{"formula": "Hg2Ge2As3P", "sg": "C2, no. 5", "xc": "r²SCAN + spin-orbit coupling", "remark": "The undoped crystal's own electrons and holes change the coefficient by 10 μV/K or more up to 10¹⁹ per cm³ at 300 K, up to 10¹⁹ at 600 K and up to 10²⁰ at 900 K, and the second set's often at heavier doping and lower temperature too. Those values, of which some even have their sign reversed, hang on the gap, and on giving electrons and holes the same relaxation time. r2SCAN usually makes a gap too narrow. HSE06 gives these bands a gap of 0.04 eV", "zero-doping Seebeck coefficient at 300 K in the third most conductive principal direction [μV K⁻¹]": -11, "zero-doping Seebeck coefficient at 600 K in the third most conductive principal direction [μV K⁻¹]": -26, "zero-doping Seebeck coefficient at 900 K in the third most conductive principal direction [μV K⁻¹]": -42}
{"formula": "PtS (platinum sulfide)", "sg": "P4_2/m, no. 84", "xc": "HSE06 + spin-orbit coupling", "intrinsic thermopower at 600 K [μV K⁻¹]": -326, "intrinsic thermopower at 900 K [μV K⁻¹]": -229}
{"formula": "Ag2SiSe3", "sg": "Cc, no. 9", "xc": "r²SCAN + spin-orbit coupling", "intrinsic thermopower along the most conductive direction at 900 K [μV K⁻¹]": -786, "intrinsic Seebeck coefficient along the second most conductive axis at 900 K [μV K⁻¹]": -763, "zero-doping Seebeck coefficient at 900 K in the third most conductive principal direction [μV K⁻¹]": -508}
{"formula": "AgPb2Br5", "sg": "C2/c", "xc": "r²SCAN + spin-orbit coupling", "intrinsic thermopower at 900 K [μV K⁻¹]": 410}
{"formula": "Hf2Se3S3", "sg": "Pm", "xc": "r²SCAN + spin-orbit coupling", "remark": "The undoped crystal's own electrons and holes change the coefficient by 10 μV/K or more up to 10¹⁸ per cm³ at 600 K and up to 10¹⁹ at 900 K, and the second set's often at heavier doping and lower temperature too. Those values hang on the gap, and on giving electrons and holes the same relaxation time. r2SCAN usually makes a gap too narrow. HSE06 gives these bands a gap of 1.21 eV", "intrinsic thermopower at 600 K [μV K⁻¹]": -93, "intrinsic thermopower at 900 K [μV K⁻¹]": -115}
{"formula": "Cu2CdSnTe3Se", "sg": "Cm, no. 8", "xc": "r²SCAN + spin-orbit coupling", "remark": "The undoped crystal's own electrons and holes change the coefficient by 10 μV/K or more up to 10¹⁹ per cm³ at 300 K, up to 10²⁰ at 600 K and up to 10²⁰ at 900 K, and the second set's often at heavier doping and lower temperature too. Those values, of which some even have their sign reversed, hang on the gap, and on giving electrons and holes the same relaxation time. r2SCAN usually makes a gap too narrow. HSE06 gives these bands a gap of 0.51 eV", "zero-doping Seebeck coefficient at 300 K in the third most conductive principal direction [μV K⁻¹]": -102, "zero-doping Seebeck coefficient at 600 K in the third most conductive principal direction [μV K⁻¹]": -85, "zero-doping Seebeck coefficient at 900 K in the third most conductive principal direction [μV K⁻¹]": -74}
{"formula": "Cd2P3I", "sg": "C2/c, no. 15", "xc": "HSE06 + spin-orbit coupling", "intrinsic thermopower along the most conductive direction at 900 K [μV K⁻¹]": -568, "intrinsic Seebeck coefficient along the second most conductive axis at 900 K [μV K⁻¹]": -426, "zero-doping Seebeck coefficient at 900 K in the third most conductive principal direction [μV K⁻¹]": -722}
{"formula": "Bi2S3", "sg": "C2/m", "xc": "HSE06 + spin-orbit coupling", "intrinsic thermopower along the most conductive direction at 300 K [μV K⁻¹]": -916, "intrinsic thermopower along the most conductive direction at 600 K [μV K⁻¹]": -561, "intrinsic thermopower along the most conductive direction at 900 K [μV K⁻¹]": -419, "intrinsic Seebeck coefficient along the second most conductive axis at 300 K [μV K⁻¹]": 358, "intrinsic Seebeck coefficient along the second most conductive axis at 600 K [μV K⁻¹]": -249, "intrinsic Seebeck coefficient along the second most conductive axis at 900 K [μV K⁻¹]": -160}
{"formula": "CuInSnS4 (copper indium tin sulfide)", "sg": "Imma, no. 74", "xc": "HSE06 + spin-orbit coupling", "intrinsic a-axis thermopower at 900 K [μV K⁻¹]": -352, "Seebeck coefficient Sb of the undoped material at 900 K [μV K⁻¹]": -408, "Seebeck tensor component Scc at 900 K without doping [μV K⁻¹]": -467}
{"formula": "Ga2Te5 (gallium telluride)", "sg": "Cmc2_1, no. 36", "xc": "r²SCAN + spin-orbit coupling", "remark": "The undoped crystal's own electrons and holes change the coefficient by 10 μV/K or more up to 10¹⁹ per cm³ at 900 K, and the second set's often at heavier doping and lower temperature too. Those values hang on the gap, and on giving electrons and holes the same relaxation time. r2SCAN usually makes a gap too narrow", "intrinsic a-axis thermopower at 600 K [μV K⁻¹]": -315, "intrinsic a-axis thermopower at 900 K [μV K⁻¹]": -222, "Seebeck coefficient Sb of the undoped material at 600 K [μV K⁻¹]": 229, "Seebeck coefficient Sb of the undoped material at 900 K [μV K⁻¹]": 156, "Seebeck tensor component Scc at 900 K without doping [μV K⁻¹]": 145}
{"formula": "Rb2PtTe2", "sg": "Immm", "xc": "HSE06 + spin-orbit coupling", "intrinsic thermopower at 900 K [μV K⁻¹]": -369}
{"formula": "ZrPdSi", "sg": "Pnma", "xc": "r²SCAN + spin-orbit coupling", "remark": "The undoped crystal's own electrons and holes change the coefficient by 10 μV/K or more up to 10²¹ per cm³ at 300 K, up to 10²¹ at 600 K and up to 10²¹ at 900 K, and the second set's often at heavier doping and lower temperature too. Those values, of which some even have their sign reversed, hang on the overlap, and on giving electrons and holes the same relaxation time. HSE06 gives these bands no gap", "intrinsic thermopower at 300 K [μV K⁻¹]": -13, "intrinsic thermopower at 600 K [μV K⁻¹]": -10, "intrinsic thermopower at 900 K [μV K⁻¹]": -17}